First-principles data

In2SiO5 in Pnnm, orthorhombic
functional: r2SCAN shifted to the HSE06 gap
refractive index along the a axis at 589 nm: 1.74
refractive index nb at 589 nm: 1.76
refractive index along the c axis at 589 nm: 1.75

BiRa2I in R-3m, rhombohedral
functional: r2SCAN+rVV10 shifted to the HSE06 gap
RI at 589 nm (polarization ⊥ c): 2.95
refractive index along the c axis at 589 nm: 2.99

CaPTe3 in P2_1/c, monoclinic
functional: r2SCAN+rVV10 shifted to the HSE06 gap
index of refraction at 589 nm along a principal axis tilted 8° from a: 3.90
refractive index nb at 589 nm: 3.96
n(589 nm) nearly ⊥ ab: 4.59

RbCrReO6 in C2
functional: r2SCAN+U shifted to the HSE06 gap
refractive index at 589 nm at 13° to the c axis: 2.01
refractive index nb at 589 nm: 2.45
index of refraction at 589 nm along a principal axis tilted 15° from a: 2.45

MgYbK2P2 in P-4m2, tetragonal
functional: r2SCAN+rVV10 shifted to the HSE06 gap
RI at 589 nm (polarization ⊥ c): 2.83
refractive index along the c axis at 589 nm: 2.67

C10H6O4 in P2_1/c, monoclinic
functional: r2SCAN+rVV10 shifted to the HSE06 gap
refractive index at 589 nm at 52° to the c axis: 1.64
refractive index nb at 589 nm: 2.00
index of refraction at 589 nm along a principal axis tilted 34° from a: 3.04

Cs2InI5 in I4mm
functional: r2SCAN+rVV10 shifted to the HSE06 gap
RI at 589 nm (polarization ⊥ c): 2.09
refractive index along the c axis at 589 nm: 1.95

UGaInBr6 in P-31c, trigonal
functional: r2SCAN+U shifted to the HSE06 gap
RI at 589 nm (polarization ⊥ c): 2.12
refractive index along the c axis at 589 nm: 2.04

IrAgSr2O6 in P-1, triclinic
functional: r2SCAN shifted to the HSE06 gap
refractive index at 589 nm at 23° to the c axis: 2.76
index of refraction at 589 nm along a principal axis tilted 42° from a: 2.88
n(589 nm) at 28° from the b axis: 2.97

NpNa2K2S4 in C2/m, monoclinic
functional: r2SCAN+rVV10 shifted to the HSE06 gap
index of refraction at 589 nm along a principal axis tilted 25° from a: 1.94
refractive index nb at 589 nm: 2.06
refractive index at 589 nm at 62° to the c axis: 2.11

KNaLaBiO5 in P4/nmm
functional: r2SCAN shifted to the HSE06 gap
RI at 589 nm (polarization ⊥ c): 1.99
refractive index along the c axis at 589 nm: 1.97

Bi2Ge2O7 in C2/m, monoclinic
functional: r2SCAN shifted to the HSE06 gap
n(589 nm) nearly ⊥ ab: 2.06
refractive index nb at 589 nm: 2.10
index of refraction at 589 nm along a principal axis tilted 3° from a: 2.17